Calculated properties

Formula  Space group  Method  Result
Al5NAs3Sb  Cm  r2SCAN meta-GGA  unit cell volume 415.9 Å³; number of formula units Z 2; volume per atom 20.80 Å³
Na2MnF6  Fm-3m  GGA-PBEsol  cell volume 449.0 Å³; number of formula units Z 4; volume per atom 12.47 Å³
Sc2Pt2Se7  Fd-3m  r2SCAN meta-GGA  cell volume V 1961 Å³; number of atoms in the cell 88
YbMg2SbBi  P3m1  GGA-PBE  unit-cell volume (5 atoms) 146.7 Å³; volume per atom 29.34 Å³
Sr2Cu4AuAs3  P-4m2  r2SCAN meta-GGA  unit cell volume 188.1 Å³; number of formula units Z 1
Pt2AuAl  P4/mmm  optPBE-vdW  conventional cell volume 63.43 Å³; number of atoms in the cell 4
ordered Cs2Si2Te1.5Se3.5  P2_13  r2SCAN+rVV10  volume of the conventional unit cell (72 atoms) 2726 Å³
Pb2SnHfO6  P4/mmm  GGA-PBEsol  unit cell volume (Z = 1) 137.2 Å³